Calculations on Al3 Sc4 [P6/mmm, hexagonal] with r²SCAN yield a magnetic moment of 0.68 μB/formula unit.
With GGA-PBE, we obtain for Fe2 Se1 Te1 [Pmmn, orthorhombic] (remark: another spin order may be lower) a magnetic moment of 3.22 μB/formula unit.